We ran r²SCAN on yttrium indium selenide (Y8InSe4) (No. 87) and found that its product of λ and the phonons' mean square energy in r2SCAN, with any correction for spin-orbit coupling is 56 meV² and its logarithmic mean energy of the phonons that couple in r2SCAN, with any correction for spin-orbit coupling is 10.6 meV.